orthorhombic CuAgS (Pnma) by HSE (remark: doubtful) -> unit cell volume (Z = 4) 230.7 Å³, volume per atom 19.23 Å³
monoclinic PbTlKI4 (Cm) by r²SCAN -> unit-cell volume 614.2 Å³, number of formula units Z 2, volume per atom 43.87 Å³